Simulation summary

| Formula | Functional | n-type SBH [eV] |
|---|---|---|
| In(101)–tetragonal zirconia-type ZrO2(001) interface | r2SCAN+rVV10 with HSE06 band edges | 0.97 |